First-principles data

optB86b-vdW gives PtS2 [P-3m1] a unit cell volume (3 atoms) of 54.63 Å³. PET-OMAD-S (machine-learned potential) predicts that CaCu$_{2}$S$_{2}$ [P-3m1] has a unit-cell volume of 82.44 Å³ and a number of formula units Z of 1. PBEsol predicts that HfPtSi [F-43m] has a volume of the unit cell of 219.9 Å³ and a number of atoms in the cell of 12. SOGGA gives Ca2Ni6Cu3Ag [Imm2] a unit cell volume (24 atoms) of 335.6 Å³. r2SCAN predicts that LaCu$_{4}$P$_{3}$ [P4/mmm] has a unit cell volume of 126.2 Å³ and a number of formula units Z of 1. r2SCAN predicts that TiCr$_{3}$C$_{2}$N$_{2}$ [C2/m] has a unit-cell volume of 138.0 Å³ and a number of formula units Z of 2. HSE06 predicts that RbGeBiI6 [P312] has a unit cell volume of 438.7 Å³, a number of formula units Z of 1 and a volume per atom of 48.74 Å³. PBEsol gives Mn2NbS4 [C2/m] a unit-cell volume (Z = 2) of 214.5 Å³. vdW-DF-cx predicts that bismuth orthotantalate (BiTaO$_{4}$) [Cmmm] has a volume of the conventional unit cell of 172.7 Å³ and a number of atoms in the cell of 12. HSE06+D3(BJ) predicts that V$_{8}$TeSe$_{3}$ [I4mm] has a cell volume (24 atoms) of 356.8 Å³. LAK gives Al2Si2SO5 [Cm] a unit cell volume of 236.7 Å³ and a number of atoms in the cell of 20. r2SCAN+rVV10 gives Ag$_{2}$GeS$_{3}$ [Cmc2$_{1}$] a unit cell volume of 526.6 Å³, a number of formula units Z of 4 and a volume per atom of 21.94 Å³. PET-OMAD-S (machine-learned potential) predicts that HfRhSn [Pnma] has a volume of the unit cell (12 atoms) of 224.8 Å³. HSE06 predicts that GdPdAl [P-62m] has a unit cell volume (Z = 3) of 183.5 Å³. LDA gives MnP-type IrSi [Pnma] a volume of the unit cell (8 atoms) of 110.9 Å³ and a volume per atom of 13.86 Å³. r2SCAN gives lanthanum tantalum oxynitride (LaTaON$_{2}$) [Pna2$_{1}$] a cell volume of 266.2 Å³ and a number of atoms in the cell of 20.